Computed values

Q: What does PET-OMat-S (machine-learned potential) give for tetragonal NiAg2Al4 (I4mm, tetragonal)?
A: The unit cell volume (Z = 2) is 216.4 Å³ and the volume per atom is 15.46 Å³.

Q: What does GGA-PBEsol give for Ga5Sb4As (R3m)?
A: The unit cell volume (hexagonal axes) is 821.3 Å³, the number of formula units Z is 3 and the volume per atom is 27.38 Å³.

Task: estimate the r²SCAN+rVV10 result for tetragonal Ga4SnSb2Te (I-4, tetragonal).
Answer: unit cell volume (16 atoms) 463.4 Å³

Task: estimate the optB88-vdW result for rhombohedral TiMo (R-3m, rhombohedral).
Answer: unit cell volume (hexagonal axes) 97.29 Å³ and number of formula units Z 3

Q: What does r²SCAN+U give for orthorhombic RaLaFe2O5 (Pmma, orthorhombic)?
A: The unit cell volume is 254.7 Å³, the number of formula units Z is 2 and the volume per atom is 14.15 Å³.

Q: What does TM give for cubic TaRuFe4 (F-43m, cubic)?
A: The unit cell volume is 294.4 Å³ and the number of formula units Z is 4.

Task: estimate the r²SCAN result for hexagonal ScAuZn (P-6m2, hexagonal).
Answer: unit cell volume (3 atoms) 53.88 Å³

Q: What does r²SCAN+rVV10 give for rhombohedral Ta2VC2 (R-3m, rhombohedral)?
A: The unit cell volume (hexagonal axes, 15 atoms) is 177.0 Å³.

Q: What does r²SCAN give for orthorhombic Hf2Ti3Bi (Fmmm, orthorhombic)?
A: The unit cell volume is 973.0 Å³, the number of formula units Z is 8 and the volume per atom is 20.27 Å³.

Task: estimate the r²SCAN result for rhombohedral Li6CrF12 (R-3, rhombohedral).
Answer: unit cell volume (hexagonal axes) 567.1 Å³ and number of atoms in the cell 57

Task: estimate the r²SCAN+rVV10 result for monoclinic Al3Se2S2 (C2/m, monoclinic).
Answer: unit cell volume 263.1 Å³ and number of formula units Z 2

Task: estimate the r²SCAN+rVV10 result for Rb3TlW2S8 (P-3m1).
Answer: unit cell volume (Z = 1) 440.2 Å³

Q: What does r²SCAN+U give for monoclinic CoTaO4 (C2/m, monoclinic)?
A: The unit cell volume is 281.8 Å³ and the number of formula units Z is 4.

Task: estimate the GGA-PBEsol result for hexagonal NaBeAs (P6_3/mmc, hexagonal).
Answer: unit cell volume (Z = 2) 111.6 Å³

Q: What does LDA give for rhombohedral PbSnCl4 (R-3m, rhombohedral)?
A: The unit cell volume (hexagonal axes) is 491.6 Å³ and the number of formula units Z is 3.

Task: estimate the r²SCAN+rVV10 result for cubic SbF3 (Pm-3m, cubic).
Answer: unit cell volume (4 atoms) 84.36 Å³